| crystal | symmetry | method | result |
|---|---|---|---|
| triclinic Hf2ON2 | P1, triclinic | r²SCAN + spin-orbit coupling | valence spin splitting 16 meV; conduction spin splitting 0.00 meV; conduction spin splitting coefficient α 0.09 eV Å |
| Tl2GeO3 | Cmc21 | r²SCAN + spin-orbit coupling | valence spin splitting 1 meV; conduction spin splitting 0.00 meV; conduction spin splitting coefficient α 0.12 eV Å |
| HgIn4P4S | R3m | r²SCAN + spin-orbit coupling | valence spin splitting 1 meV; valence spin splitting coefficient α 0.06 eV Å; conduction spin splitting 0.00 meV |
| Rb2PoBr2Cl4 | I4/m | r²SCAN + spin-orbit coupling | valence spin splitting 0.00 meV; valence spin splitting coefficient α 0.00 eV Å; conduction spin splitting 0.00 meV; conduction spin splitting coefficient α 0.00 eV Å |
| tetragonal Tl2CdI2Cl2 | I4/mmm, tetragonal | r²SCAN + spin-orbit coupling | valence spin splitting 0.00 meV; valence spin splitting coefficient α 0.00 eV Å; conduction spin splitting 0.00 meV; conduction spin splitting coefficient α 0.00 eV Å |
| rhombohedral rubidium bismuth sulfide (RbBiS2) | R-3m, rhombohedral | r²SCAN + spin-orbit coupling | valence spin splitting 0.00 meV; valence spin splitting coefficient α 0.00 eV Å; conduction spin splitting 0.00 meV; conduction spin splitting coefficient α 0.00 eV Å |
| tetragonal lithium radium nitride (Li4RaN2) | I41/amd, tetragonal | r²SCAN + spin-orbit coupling | valence spin splitting 0.00 meV; valence spin splitting coefficient α 0.00 eV Å; conduction spin splitting 0.00 meV; conduction spin splitting coefficient α 0.00 eV Å |
| Cs2P3 | Fmmm | r²SCAN + spin-orbit coupling | valence spin splitting 0.00 meV; valence spin splitting coefficient α 0.00 eV Å; conduction spin splitting 0.00 meV; conduction spin splitting coefficient α 0.00 eV Å |
| Li2CeS3 | C2/c | r²SCAN + spin-orbit coupling | valence spin splitting 0.00 meV; valence spin splitting coefficient α 0.00 eV Å; conduction spin splitting 0.00 meV; conduction spin splitting coefficient α 0.00 eV Å |
| orthorhombic RhPSe | Pmn21, orthorhombic | r²SCAN + spin-orbit coupling | valence spin splitting 26 meV; conduction spin splitting 0.00 meV; conduction spin splitting coefficient α 0.10 eV Å |
| orthorhombic TlBrO4 | Pnma, orthorhombic | r²SCAN + spin-orbit coupling | valence spin splitting 0.00 meV; valence spin splitting coefficient α 0.00 eV Å; conduction spin splitting 0.00 meV; conduction spin splitting coefficient α 0.00 eV Å |
| K6O2S | C2/m | r²SCAN + spin-orbit coupling | valence spin splitting 0.00 meV; valence spin splitting coefficient α 0.00 eV Å; conduction spin splitting 0.00 meV; conduction spin splitting coefficient α 0.00 eV Å |
| monoclinic RbYSi2O6 | C2/c, monoclinic | r²SCAN + spin-orbit coupling | valence spin splitting 0.00 meV; valence spin splitting coefficient α 0.00 eV Å; conduction spin splitting 0.00 meV; conduction spin splitting coefficient α 0.00 eV Å |
| monoclinic LiPb2B5O10 | P21/m, monoclinic | r²SCAN + spin-orbit coupling | valence spin splitting 0.00 meV; valence spin splitting coefficient α 0.00 eV Å; conduction spin splitting 0.00 meV; conduction spin splitting coefficient α 0.00 eV Å |
| AgVF6 | C2/m | r²SCAN + spin-orbit coupling | valence spin splitting 0.00 meV; valence spin splitting coefficient α 0.00 eV Å; conduction spin splitting 0.00 meV; conduction spin splitting coefficient α 0.00 eV Å |
| cesium hexaiodostannate double perovskite | - | r²SCAN + spin-orbit coupling | valence spin splitting 0.00 meV; valence spin splitting coefficient α 0.00 eV Å; conduction spin splitting 0.00 meV; conduction spin splitting coefficient α 0.00 eV Å |
| triclinic C24H16Cl4Hg2N6 | P-1, triclinic | r²SCAN + spin-orbit coupling | valence spin splitting 0.00 meV; valence spin splitting coefficient α 0.00 eV Å; conduction spin splitting 0.00 meV; conduction spin splitting coefficient α 0.00 eV Å |
| monoclinic lithium copper zirconium selenide (LiCuZrSe3) | P21/m, monoclinic | r²SCAN + spin-orbit coupling | valence spin splitting 0.00 meV; valence spin splitting coefficient α 0.00 eV Å; conduction spin splitting 0.00 meV; conduction spin splitting coefficient α 0.00 eV Å |
| KNi2Se3 | R-3m | r²SCAN + spin-orbit coupling | valence spin splitting 0.00 meV; valence spin splitting coefficient α 0.00 eV Å; conduction spin splitting 0.00 meV; conduction spin splitting coefficient α 0.00 eV Å |
| monoclinic KPI4 | C2, monoclinic | r²SCAN + spin-orbit coupling | valence spin splitting 26 meV; valence spin splitting coefficient α 0.14 eV Å; conduction spin splitting 6 meV; conduction spin splitting coefficient α 0.16 eV Å |
| triclinic C9H21Cl2N3OPt | P-1, triclinic | r²SCAN + spin-orbit coupling | valence spin splitting 0.00 meV; valence spin splitting coefficient α 0.00 eV Å; conduction spin splitting 0.00 meV; conduction spin splitting coefficient α 0.00 eV Å |
| monoclinic lithium magnesium protactinium selenide (Li3Mg2PaSe6) | C2/m, monoclinic | r²SCAN + spin-orbit coupling | valence spin splitting 0.00 meV; valence spin splitting coefficient α 0.00 eV Å; conduction spin splitting 0.00 meV; conduction spin splitting coefficient α 0.00 eV Å |
| monoclinic potassium copper fluoride (KCuF4) | P21/c, monoclinic | r²SCAN + spin-orbit coupling | valence spin splitting 0.00 meV; valence spin splitting coefficient α 0.00 eV Å; conduction spin splitting 0.00 meV; conduction spin splitting coefficient α 0.00 eV Å |
| Na2Hg(CO3)2 | R-3 | r²SCAN + spin-orbit coupling | valence spin splitting 0.00 meV; valence spin splitting coefficient α 0.00 eV Å; conduction spin splitting 0.00 meV; conduction spin splitting coefficient α 0.00 eV Å |